{"formula": "Mg₂GaSbN₄", "sg": "No. 31", "case": "Li incorporated on the Mg sublattice (Li_Mg), in equilibrium with the phases into which the crystal would decompose", "xc": "r2SCAN with HSE06 band edges", "remark": "further charges may be stable", "formation energy at the VBM for charge state +1 [eV]": 2.56, "formation energy at the VBM for charge state 0 [eV]": 2.32, "formation energy at the VBM for charge state -1 [eV]": 3.31}
{"formula": "Ag₄TiTe₂S₂", "sg": "No. 5", "xc": "B3LYP+SOC", "theoretical energy band gap [eV]": 2.23}
{"formula": "Nb-Cr-Ru compound Nb₃CrRu₂", "sg": "No. 65", "xc": "r2SCAN meta-GGA", "volume [A^3/atom]": 15.4}
{"formula": "AgScHfS₄ (silver scandium hafnium sulfide)", "sg": "No. 74", "case": "holes", "xc": "r2SCAN + SOC", "remark": "The undoped crystal's own electrons and holes change the coefficient by 10 μV/K or more up to 10¹⁸ per cm³ at 900 K, and the second set's often at heavier doping and lower temperature too. Those values hang on the gap, and on giving electrons and holes the same relaxation time. r2SCAN usually makes a gap too narrow. HSE06 gives these bands a gap of 1.55 eV", "highest power factor normalised by the relaxation time at 300 K [×10¹⁰ W/(m K² s)]": 11, "highest power factor normalised by the relaxation time at 600 K [×10¹⁰ W/(m K² s)]": 34, "highest power factor normalised by the relaxation time at 900 K [×10¹⁰ W/(m K² s)]": 55}
{"formula": "Ba-La-Zn compound BaLaZn₂", "sg": "No. 123", "xc": "r2SCAN meta-GGA", "remark": "metallic, and in good metals electrons carry most of the heat", "K/μ": 1.60, "longitudinal wave velocity [km/s]": 3.32, "S-wave velocity VS [km/s]": 1.94, "Debye-averaged speed of sound [km/s]": 2.15, "T_Debye [K]": 206, "minimum lattice thermal conductivity κ_min [W m-1 K-1]": 0.42}
{"formula": "WH", "sg": "P63/mmc", "xc": "r2SCAN + SOC", "remark": "The undoped crystal's own electrons and holes change the coefficient by 10 μV/K or more up to 10²¹ per cm³ at 300 K, up to 10²¹ at 600 K and up to 10²¹ at 900 K, and the second set's often at heavier doping and lower temperature too. Those values hang on the overlap, and on giving electrons and holes the same relaxation time. r2SCAN can close a real gap", "thermopower of the undoped material at 300 K assuming DOS-proportional scattering [μV/K]": 7, "thermopower of the undoped material at 600 K assuming DOS-proportional scattering [μV/K]": 5, "thermopower of the undoped material at 900 K assuming DOS-proportional scattering [μV/K]": -4}
{"formula": "Mg₂In₄Se₃S₅", "sg": "No. 8", "xc": "ensemble Monte Carlo (on r2SCAN's valleys corrected by HSE06)", "average electron transit velocity for the first 50 nm traveled in a 100 kV/cm field [10⁷ cm/s]": 2.82, "electron vd (100 kV/cm) [10⁷ cm/s]": 1.52}
{"formula": "Rb₂UO₂Cl₄·2H₂O", "sg": "No. 2", "case": "holes", "xc": "r2SCAN + SOC", "remark": "The holes are so heavy that they may hop rather than move in bands, which the calculation assumes", "highest power factor normalised by the relaxation time at 300 K [×10¹⁰ W/(m K² s)]": 6.3, "highest power factor normalised by the relaxation time at 600 K [×10¹⁰ W/(m K² s)]": 6.5, "highest power factor normalised by the relaxation time at 900 K [×10¹⁰ W/(m K² s)]": 5.9}
{"formula": "ScCmGe₂O₇", "sg": "No. 5", "xc": "r2SCAN meta-GGA", "CBM effective mass [m₀]": 0.43}
{"formula": "V-Fe-Pd compound V₂FePd₅", "sg": "No. 139", "xc": "r2SCAN meta-GGA", "remark": "doubtful", "lowest zone-center optical phonon frequency (negative if imaginary) [cm-1]": 96.61}
{"formula": "Ti-Mn-Ir-Pt compound TiMnIrPt", "sg": "No. 47", "xc": "DFT-LDA", "magnetization M [μB per atom]": 0.50}
{"formula": "Tm-Mg compound Tm₃Mg₁₁", "sg": "No. 71", "case": "(010)-oriented surface", "xc": "r2SCAN meta-GGA", "surface energy γ [J m⁻²]": 0.88}
{"formula": "Li₃RhH₄ (lithium rhodium hydride)", "sg": "No. 63", "case": "electrons", "xc": "r2SCAN + SOC", "remark": "The undoped crystal's own electrons and holes change the coefficient by 10 μV/K or more up to 10¹⁹ per cm³ at 600 K and up to 10¹⁹ at 900 K, and the second set's often at heavier doping and lower temperature too. Those values hang on the gap, and on giving electrons and holes the same relaxation time. r2SCAN usually makes a gap too narrow. HSE06 gives these bands a gap of 1.00 eV", "highest power factor normalised by the relaxation time at 300 K [×10¹⁰ W/(m K² s)]": 16, "highest power factor normalised by the relaxation time at 600 K [×10¹⁰ W/(m K² s)]": 49, "highest power factor normalised by the relaxation time at 900 K [×10¹⁰ W/(m K² s)]": 84}
{"formula": "Ca₂MgWO₆ (calcium magnesium tungstate)", "sg": "No. 12", "xc": "r2SCAN meta-GGA", "mean Bader atomic volume of calcium [Å3]": 11.8, "mean Bader atomic volume of magnesium [Å3]": 4.4, "mean Bader atomic volume of tungsten [Å3]": 8.4, "mean Bader atomic volume of oxygen [Å3]": 13.3}
{"formula": "GaAl4P5", "sg": "R3m", "xc": "DD-r2SCANH with spin-orbit coupling", "theoretical energy band gap [eV]": 2.80}
{"formula": "CrRu2Ir", "sg": "Cmcm", "xc": "r2SCAN meta-GGA", "rigidity modulus [GPa]": 161, "Young's modulus of elasticity [GPa]": 402}
{"formula": "Sc₅HfC₄ (scandium hafnium carbide)", "sg": "No. 12", "case": "(100)-oriented surface", "xc": "r2SCAN meta-GGA", "surface energy γ [J m⁻²]": 1.10}
{"formula": "NiMnSe₂ (nickel manganese selenide)", "sg": "No. 164", "case": "at 600 K", "xc": "r2SCAN meta-GGA", "κ_lat [W m-1 K-1]": 1.8, "kL (no isotope scattering) [W m-1 K-1]": 1.8, "lattice contribution to the thermal conductivity with 100 nm grains [W m-1 K-1]": 1.7, "phononic thermal diffusivity [mm²/s]": 0.80, "constant-volume heat capacity [MJ/(m³ K)]": 2.30, "heat-capacity-weighted mean anharmonic linewidth relative to frequency (%)": 5.6}
{"formula": "LaSn₂BiO₆ (lanthanum tin bismuth oxide)", "sg": "No. 148", "xc": "GGA-PBEsol", "CBM effective mass [m₀]": 0.99}
{"formula": "CaTi4O8", "sg": "P-1", "xc": "r2SCAN+U", "Néel point [K]": 3.0, "magnetic ordering temperature in the mean-field approximation [K]": 13, "Curie-Weiss temperature θCW [K]": -14, "width of the magnon spectrum [meV]": 7.7, "max. magnon speed [km/s]": 3.1}
{"formula": "Ti₂NiAs (titanium nickel arsenide)", "sg": "No. 11", "xc": "r2SCAN meta-GGA", "N_3d(EF) of Ti in states/(eV·Ti atom)": 1.00, "N_3d(EF) of Ni in states/(eV·Ni atom)": 0.43, "N_4s(EF) of As in states/(eV·As atom)": 0.007, "N_4p(EF) of As in states/(eV·As atom)": 0.068}
{"formula": "Ca₂V₂O₇ (calcium pyrovanadate)", "sg": "No. 12", "case": "(110)-oriented surface, outermost layer 2 O, subsurface Ca, from the bulk band edges", "xc": "r2SCAN meta-GGA", "E_vac − E_VBM [eV]": 7.19}
{"formula": "CoGa₂O₅ (cobalt gallium oxide)", "sg": "No. 58", "xc": "r2SCAN+U", "formation energy [eV atom⁻¹]": -1.57}
{"formula": "Ni(100)/NdBO₃(101) stack", "xc": "r2SCAN+rVV10", "remark": "this method failed a lab check: work of separation", "interfacial work of separation [J m⁻²]": 1.36}
{"formula": "Eu₅SiO₄Cl₆", "sg": "No. 15", "xc": "r2SCAN meta-GGA", "K/μ": 2.08, "longitudinal wave velocity [km/s]": 3.70, "S-wave velocity VS [km/s]": 2.00, "Debye-averaged speed of sound [km/s]": 2.24, "T_Debye [K]": 241, "minimum lattice thermal conductivity κ_min [W m-1 K-1]": 0.56}
{"formula": "La-Y-Co-Sn compound La₂YCoSn", "sg": "No. 123", "xc": "r2SCAN meta-GGA", "DOS at the Fermi level [per eV per atom]": 0.51}
{"formula": "Y₃ScBiTe₃ (yttrium scandium bismuth telluride)", "sg": "No. 38", "xc": "GGA-PBEsol", "bulk modulus [GPa]": 67}
{"formula": "Sc3NiRh2In3", "sg": "P-62m", "xc": "r2SCAN meta-GGA", "N_3d(EF) of Sc in states/(eV·Sc atom)": 0.71, "N_3d(EF) of Ni in states/(eV·Ni atom)": 0.56, "N_4d(EF) of Rh in states/(eV·Rh atom)": 0.37, "N_5s(EF) of In in states/(eV·In atom)": 0.035, "N_5p(EF) of In in states/(eV·In atom)": 0.60}
{"formula": "CuNiF₈ (copper nickel fluoride)", "sg": "No. 44", "xc": "r2SCAN meta-GGA", "bulk modulus [GPa]": 55}
{"formula": "Hf₃Zr₂SSe₉", "sg": "No. 156", "xc": "r2SCAN+D3(BJ)", "lattice parameter along the a axis [Å]": 3.747, "lattice constant c [Å]": 30.78, "density ρ [g/cm3]": 6.480, "nearest-neighbor distance averaged over all atoms [Å]": 2.656}
{"formula": "Zn₂Sn₂SbP₃", "sg": "No. 5", "xc": "r2SCAN+rVV10", "remark": "without LO-TO splitting", "maximum zone-center phonon frequency (no LO-TO splitting) [cm-1]": 339}
{"formula": "Sr2VO(AsO4)2", "sg": "Cc", "xc": "HSE06 hybrid DFT", "theoretical smallest direct band-gap energy Eg,dir [eV]": 3.24}